DFT results

La4RuIn12 (Im-3m) was studied in r²SCAN, where its states at the Fermi level equals 0.60 per eV per atom.
Within r²SCAN, Ac4O2Se3F2 (P-3m1, #164) is found to have an energy above hull of 8 meV/atom, a cohesive energy of 6.04 eV/atom, a density of 7.88 g/cm³ and a formation energy with spin-orbit coupling of -3.383 eV/atom.
Within rVV10, carbon tetrafluoride phase II is found to have an electron effective mass of 0.67 electron masses.
Al3Ni7La2 (P2/m, #10) was studied in r²SCAN, where its unscreened plasma energy of free electrons equals 3.60 eV, its least unscreened plasma energy over polarisations equals 3.27 eV, its lowest plasmon equals 14.17 eV, its plasmonic quality −ε1/ε2 at 633 nm equals 0.41, its sunlight absorbed by an opaque piece equals 37 % and its daylight through a 10 nm film equals 29 %.